Computed values

Formula  Functional  Work of separation [J m-2]  Minimum distance across the interface d_min [Å]  Interface dipole potential step ΔV [eV]
xenon (110) covered by neodymium phosphate (001)  r2SCAN+rVV10  0.19  3.43  0.63